Calculated properties

Q: What does r²SCAN give for LaPdGaGe2 (No. 119)?
A: The per-atom electron population of the occupied La(5d) states is 2.1, the normalized first moment of the occupied La 5d projected density of states about EF is -2.94 eV, the per-atom electron population of the occupied La(4f) states is 0.2, the normalized first moment of the occupied La 4f projected density of states about EF is -1.85 eV, the per-atom electron population of the occupied Pd(4d) states is 9.3 and the normalized first moment of the occupied Pd 4d projected density of states about EF is -3.67 eV.